DFT results

When Cl6K4Mg (space group R-3c) is calculated with r2SCAN+rVV10, the volume of the unit cell (hexagonal axes) is 1788 Å³, the number of formula units Z is 6 and the volume per atom is 27.09 Å³.

We ran DFT-HSE06 on antiperovskite HNa3Se and found that its volume of the unit cell (Z = 1) is 91.94 Å³.

When CdPb4SSe4 (space group I-4m2) is calculated with PET-OMAD-S (machine-learned potential), the volume of the unit cell (Z = 2) is 708.7 Å³ and the volume per atom is 35.44 Å³.

When SrTaNiAs2 (space group F222) is calculated with SCAN+rVV10, the volume of the unit cell is 404.8 Å³, the number of atoms in the cell is 20 and the volume per atom is 20.24 Å³.

When Li3Lu3S5Se (space group Cm) is calculated with PET-MAD-S 1.6 (machine-learned potential), the volume of the unit cell is 474.3 Å³ and the number of atoms in the cell is 24.

When HgMgO2 (space group P3m1) is calculated with DFT-PBEsol, the volume of the unit cell is 57.37 Å³ and the number of formula units Z is 1.

When Ca4MgSe5 (space group R-3m) is calculated with DFT-r2SCAN, the volume of the unit cell (hexagonal axes) is 748.4 Å³ and the number of atoms in the cell is 30.

When LiO8Sb3 (space group P21/c) is calculated with DFT-r2SCAN, the volume of the unit cell is 271.7 Å³ and the number of formula units Z is 2.

When GaSe (space group P-6m2) is calculated with SevenNet-0+D3(BJ) (machine-learned potential), the volume of the unit cell (8 atoms) is 198.4 Å³.

We ran DFT (LDA) on MgPtPd2 (space group P4/mmm) and found that its volume of the unit cell (4 atoms) is 58.19 Å³.

We ran DFT-HSE06 on ThSi2-type Si2Y and found that its volume of the unit cell is 229.1 Å³, its number of atoms in the cell is 12 and its volume per atom is 19.10 Å³.

When Ba9P4Br6 (space group C2/m) is calculated with DFT-r2SCAN, the volume of the unit cell is 1506 Å³ and the number of atoms in the cell is 38.

When CaPt4Ge12 (space group Im-3) is calculated with DFT-r2SCAN, the volume of the unit cell (Z = 2) is 649.1 Å³.

When Co3IrRh2 (space group Cm) is calculated with DFT-PBEsol, the volume of the unit cell is 146.2 Å³, the number of formula units Z is 2 and the volume per atom is 12.19 Å³.

When Cd2SeI2 (space group Cmc21) is calculated with r2SCAN+D4, the volume of the unit cell (Z = 4) is 726.0 Å³ and the volume per atom is 36.30 Å³.

When CrKSe (space group P4/nmm) is calculated with DFT-r2SCAN, the volume of the unit cell is 148.4 Å³ and the number of formula units Z is 2.